{"formula": "tetragonal bismuth oxyselenide", "sg": "I4/mmm", "case": "point defect V_Se, growth conditions most conducive to defect formation", "xc": "r2SCAN with HSE06 band edges", "remark": "further charges may be stable", "formation energy (charge +2, Fermi level at VBM) [eV]": -1.37, "formation energy (charge +1, Fermi level at VBM) [eV]": -0.28, "formation energy (charge 0, Fermi level at VBM) [eV]": 0.82}
{"formula": "rutile tin(IV) oxide", "sg": "P4_2/mnm", "case": "point defect V_Sn, growth conditions most conducive to defect formation", "xc": "r2SCAN with HSE06 band edges", "formation energy (charge +3, Fermi level at VBM) [eV]": 6.14, "formation energy (charge 0, Fermi level at VBM) [eV]": 9.03, "formation energy (charge -1, Fermi level at VBM) [eV]": 11.41, "formation energy (charge -3, Fermi level at VBM) [eV]": 15.10}
{"formula": "orthorhombic BaLaAuSeS2", "sg": "Cmcm", "case": "point defect V_Se, growth conditions most conducive to defect formation", "xc": "r2SCAN+rVV10 with HSE06 band edges", "remark": "further charges may be stable", "formation energy (charge +2, Fermi level at VBM) [eV]": 1.07, "formation energy (charge +1, Fermi level at VBM) [eV]": 1.88, "formation energy (charge 0, Fermi level at VBM) [eV]": 2.11, "formation energy (charge -1, Fermi level at VBM) [eV]": 4.23, "formation energy (charge -2, Fermi level at VBM) [eV]": 6.29}
{"formula": "tetragonal Cu2MgO4", "sg": "I4_1/a", "case": "point defect C_O, in equilibrium with the host's decomposition products", "xc": "r2SCAN with HSE06 band edges", "remark": "further charges may be stable", "formation energy (charge +3, Fermi level at VBM) [eV]": 4.22, "formation energy (charge +2, Fermi level at VBM) [eV]": 5.41, "formation energy (charge +1, Fermi level at VBM) [eV]": 6.53}
{"formula": "monoclinic Zn2MoO4(TeO3)", "sg": "P2_1", "case": "point defect F_O, under growth conditions most conducive to the defect, on the 2a site at (0.25, 0.99, 0.05)", "xc": "r2SCAN with HSE06 band edges", "remark": "further charges may be stable", "formation energy (charge +1, Fermi level at VBM) [eV]": -2.30}
{"formula": "monoclinic Y2ZnO4", "sg": "C2/m", "case": "point defect V_Y, Wyckoff position 4i (0.11, 0, 0.45), at the chemical potential limit that most favours the defect", "xc": "r2SCAN with HSE06 band edges", "formation energy (charge +3, Fermi level at VBM) [eV]": 3.66, "formation energy (charge 0, Fermi level at VBM) [eV]": 4.71, "formation energy (charge -1, Fermi level at VBM) [eV]": 5.91, "formation energy (charge -2, Fermi level at VBM) [eV]": 7.45, "formation energy (charge -3, Fermi level at VBM) [eV]": 9.42}
{"formula": "beta-platinic oxide", "sg": "Pnnm", "case": "point defect Li_i, in equilibrium with the host's decomposition products", "xc": "r2SCAN with HSE06 band edges", "remark": "further charges may be stable", "formation energy (charge +1, Fermi level at VBM) [eV]": 0.27}
{"formula": "rhombohedral KTlO2", "sg": "R-3m", "case": "point defect N_O, growth conditions most conducive to defect formation", "xc": "r2SCAN with HSE06 band edges", "formation energy (charge +3, Fermi level at VBM) [eV]": 0.92, "formation energy (charge +2, Fermi level at VBM) [eV]": 1.98, "formation energy (charge 0, Fermi level at VBM) [eV]": 4.23, "formation energy (charge -1, Fermi level at VBM) [eV]": 5.75}